At the GGA-PBEsol level, LaFeIrSn2 in I-4m2, tetragonal (remark: not the ground state) shows a unit-cell volume of 214.3 Å³ and a number of formula units Z of 2. At the r2SCAN+rVV10 level, CsHf3Sb2 in P4/mmm, tetragonal shows a conventional cell volume (6 atoms) of 165.4 Å³. At the r²SCAN level, MgNi11 in P4/mmm, tetragonal shows a volume of the conventional unit cell (Z = 1) of 131.0 Å³. According to GGA-PBE, CaBe2N2 in Fddd has a unit-cell volume (Z = 8) of 362.0 Å³.